{"formula": "YAgSe2", "sg": "I4_1/amd", "xc": "HSE06 hybrid DFT", "unit cell volume [Å³]": 394.7, "number of formula units Z": 4}
{"formula": "Y2SeS2", "sg": "C2/c", "xc": "r²SCAN+rVV10", "unit cell volume [Å³]": 524.4, "number of formula units Z": 4}
{"formula": "KMgSb", "sg": "P4/nmm", "xc": "r²SCAN+D4", "unit cell volume (6 atoms) [Å³]": 189.3}
{"formula": "simple cubic Sn", "xc": "r2SCAN meta-GGA", "unit cell volume (1 atom) [Å³]": 28.56}
{"formula": "Rh2Cu3", "sg": "I4/mmm", "xc": "HSE06 hybrid DFT", "remark": "doubtful", "unit cell volume (10 atoms) [Å³]": 129.4}
{"formula": "PdPtSTe", "sg": "R3m", "xc": "rev-vdW-DF2", "unit cell volume (hexagonal axes, Z = 3) [Å³]": 240.8, "volume per atom [Å³]": 20.07}
{"formula": "RbPt", "sg": "P63/mmc", "xc": "DFT (PBE)", "unit cell volume (4 atoms) [Å³]": 140.6}
{"formula": "ScInSe2", "sg": "R3m", "xc": "DFT (PBEsol)", "unit cell volume (hexagonal axes, Z = 3) [Å³]": 291.1, "volume per atom [Å³]": 24.26}
{"formula": "Ca3RhSi3", "sg": "Cmcm", "xc": "r2SCAN meta-GGA", "unit cell volume (Z = 4) [Å³]": 587.7, "volume per atom [Å³]": 20.99}
{"formula": "Mg3Al3N5", "sg": "R3m", "xc": "HSE06 hybrid DFT", "unit cell volume (hexagonal axes, 33 atoms) [Å³]": 367.6, "volume per atom [Å³]": 11.14}
{"formula": "CrB-type CaSi", "xc": "DFT-LDA", "unit cell volume [Å³]": 178.0, "number of formula units Z": 4, "volume per atom [Å³]": 22.25}
{"formula": "LaPbSbO6", "sg": "P312", "xc": "DFT (PBEsol)", "unit cell volume [Å³]": 133.4, "number of formula units Z": 1}
{"formula": "Ag2CdSiSe2Te2", "sg": "Pm", "xc": "PET-OMat-S (machine-learned potential)", "unit cell volume (Z = 2) [Å³]": 469.4}
{"formula": "Pt6AgSb", "sg": "Fm-3m", "xc": "DFT (PBEsol)", "unit cell volume (Z = 4) [Å³]": 505.0, "volume per atom [Å³]": 15.78}
{"formula": "Ni4SiGe3", "sg": "Pm", "xc": "DFT (PBEsol)", "unit cell volume (8 atoms) [Å³]": 102.3}
{"formula": "Sc4Rh8Zn2InGa", "sg": "I4/mmm", "xc": "DFT (PBEsol)", "unit cell volume (32 atoms) [Å³]": 480.3}